compound  space group  functional  remark  result
Pd2Pt6In  #44  r2SCAN  -  conventional cell volume (Z = 2) 280.0 Å³; volume per atom 15.56 Å³
TlErSe2  #166  r2SCAN+rVV10  -  conventional cell volume (hexagonal axes, 12 atoms) 336.1 Å³
SrPdNiSi5  #44  r2SCAN  -  conventional cell volume 264.7 Å³; number of atoms in the cell 16
Ag3Sb  #59  r2SCAN+SOC  -  conventional cell volume 155.6 Å³; number of formula units Z 2
B4NPSb2  #160  PET-OMat-S (machine-learned potential)  -  conventional cell volume (hexagonal axes, Z = 3) 329.5 Å³; volume per atom 13.73 Å³
Ni4Au2Sn7  #12  r2SCAN  -  conventional cell volume (Z = 2) 501.8 Å³
BPO4  F-43m  r2SCAN  -  conventional cell volume 318.2 Å³; number of atoms in the cell 24
SnGe  #24  PET-MAD-S 1.6 (machine-learned potential)  -  conventional cell volume (16 atoms) 463.7 Å³
LiMnSb  P4/nmm  r2SCAN+rVV10  -  conventional cell volume 133.1 Å³; number of formula units Z 2; volume per atom 22.19 Å³
NaCo5O3F5  #8  PBE  not the ground state  conventional cell volume (Z = 2) 329.0 Å³
WMoRh2  #65  MS2  -  conventional cell volume 115.9 Å³; number of atoms in the cell 8
Al2In2P2AsSb  #25  PET-MAD-S 1.6+D3(BJ) (machine-learned potential)  -  conventional cell volume 202.4 Å³; number of atoms in the cell 8